* indium(III) selenide [C2, monoclinic]: r2SCAN+rVV10 conventional cell volume (10 atoms) 260.2 Å³
* SrAl2Te2Se2 [Cccm, orthorhombic]: r2SCAN+rVV10 unit cell volume (Z = 4) 842.8 Å³, volume per atom 30.10 Å³
* Cu4AgSb [F-43m]: r2SCAN meta-GGA volume of the conventional unit cell (24 atoms) 344.9 Å³, volume per atom 14.37 Å³
* fcc lanthanum: DFT (PBE) unit cell volume 156.5 Å³, number of atoms in the cell 4
* V12Ga3C8 [P63/mcm]: r2SCAN meta-GGA volume of the conventional unit cell (46 atoms) 494.5 Å³
* ZrTaCu2 [P4mm]: EAM (force field) volume of the unit cell (Z = 3) 184.2 Å³
* α-lithium aluminum oxide: PBE0 unit-cell volume (hexagonal axes) 95.64 Å³, number of formula units Z 3
* Ti3MoIr2 [Cmmm, orthorhombic]: PET-OMat-S (machine-learned potential) unit cell volume 182.3 Å³, number of formula units Z 2, volume per atom 15.19 Å³
* BaSrAgAuO4 [P-1]: r2SCAN+D4 unit-cell volume (Z = 1) 132.7 Å³, volume per atom 16.58 Å³
* BaBiO2Cl [Cmcm]: r2SCAN meta-GGA unit-cell volume (20 atoms) 441.8 Å³, volume per atom 22.09 Å³
* Fe7Ni2 [P-3m1]: PET-OMat-S (machine-learned potential) unit cell volume 103.7 Å³, number of atoms in the cell 9
* K2NiCl5 [I4mm]: HISS unit cell volume (16 atoms) 449.5 Å³, volume per atom 28.09 Å³
* copper nickel tin sulfide [C2, monoclinic]: r2SCAN meta-GGA volume of the conventional unit cell 305.4 Å³, number of formula units Z 2, volume per atom 19.09 Å³
* Nb4Pb2C3 [R-3m, rhombohedral]: r2SCAN meta-GGA unit cell volume (hexagonal axes) 446.6 Å³, number of atoms in the cell 27
* TaNbRh2 [P4/mmm, tetragonal]: r2SCAN meta-GGA cell volume 62.52 Å³, number of formula units Z 1
* CaCu2SiSe4 [I-42m]: HISS unit cell volume (16 atoms) 373.0 Å³, volume per atom 23.32 Å³
* LaAu [Cmcm, orthorhombic]: r2SCAN+rVV10 volume of the unit cell 217.8 Å³, number of atoms in the cell 8
* Mg2PdCu3 [R-3m, rhombohedral]: r2SCAN meta-GGA conventional cell volume (hexagonal axes, 18 atoms) 264.6 Å³
* Y3Pt2Ga9 [Immm]: r2SCAN meta-GGA unit cell volume 511.8 Å³, number of formula units Z 2
* L12 Pt3Ti [Pm-3m, cubic]: EAM (force field) volume of the conventional unit cell 61.96 Å³, number of formula units Z 1
* fcc platinum: AM05 unit cell volume 59.58 Å³, number of atoms in the cell 4
* ordered Ge0.25Si0.75O2 [C2, monoclinic]: DFT (PBEsol) cell volume V (24 atoms) 349.2 Å³, volume per atom 14.55 Å³
* BST50 [P4/mmm, tetragonal]: r2SCAN meta-GGA conventional cell volume (10 atoms) 124.3 Å³
* Sr2Au2BiAs [Pmma, orthorhombic]: r2SCAN+rVV10 conventional cell volume (12 atoms) 322.6 Å³, volume per atom 26.88 Å³
* ScSe2 [C2/m]: r2SCAN meta-GGA unit cell volume 293.4 Å³, number of formula units Z 4, volume per atom 24.45 Å³
* SrLa2SnO6 [R-3]: MACE-MPA-0 (machine-learned potential) unit cell volume (hexagonal axes, Z = 3) 488.7 Å³
* Gd3Nb4O3 [Pm]: r2SCAN meta-GGA unit cell volume 1434 Å³, number of formula units Z 8
* Ta2SiC [Immm]: PET-MAD-S 1.6 (machine-learned potential) conventional cell volume (Z = 2) 117.6 Å³, volume per atom 14.70 Å³
* AlGaV2O8 [C2/m, monoclinic]: DFT (PBEsol) cell volume 267.5 Å³, number of formula units Z 2, volume per atom 11.14 Å³
* W2Mo2Ge3Si5 [Pm]: DFT (PBEsol) conventional cell volume (12 atoms) 166.5 Å³
* B2 PtAl [Pm-3m, cubic]: r2SCAN meta-GGA cell volume 28.81 Å³, number of formula units Z 1
* PbZn2CdSe2Te2 [Cm, monoclinic]: r2SCAN meta-GGA (remark: doubtful: this method may have relaxed the cell to another structure than the given one) unit cell volume 468.4 Å³, number of formula units Z 2